Crystal	Symmetry	Method	Layer strain upon isolation from the bulk [%]	Interlayer spacing in the crystal [Å]	Minimum interlayer atom–atom distance [Å]
SrAu₂Te₂	P3̄m1	r²SCAN+rVV10	-0.6	7.80	3.58
Ni3P2Se8	P-3m1	r²SCAN+rVV10	-3.0	6.93	3.16